{"formula": "Ag2ZnSnTe4", "sg": "I-4", "xc": "a photovoltaic cell's simulation (drift-diffusion, with HSE06's gap and AMSET on r2SCAN's bands)", "solar cell efficiency [%]": 6.26, "solar cell fill factor in sunlight [%]": 56, "Jsc/Pin under sunlight [mA/W]": 472, "PV cell open circuit voltage under solar irradiation [V]": 0.24}